Ho2SiO4Se (Pbcm, No. 57), 600 K | r²SCAN | frequency below which phonons contribute 50% of κ_L: 55 cm⁻¹ | frequency below which phonons contribute 90% of κ_L: 334 cm⁻¹
Mg2MnNbO6 (P1, No. 1), 300 K | r2SCAN+U | frequency below which phonons contribute 50% of κ_L: 80 cm⁻¹ | frequency below which phonons contribute 90% of κ_L: 206 cm⁻¹
CuAsS2 (Pnma, No. 62), 300 K | r2SCAN+rVV10 | frequency below which phonons contribute 50% of κ_L: 41 cm⁻¹ | frequency below which phonons contribute 90% of κ_L: 92 cm⁻¹
copper(III) fluoride (CuF3) (P6_322, No. 182), 600 K | r²SCAN | frequency below which phonons contribute 50% of κ_L: 94 cm⁻¹ | frequency below which phonons contribute 90% of κ_L: 217 cm⁻¹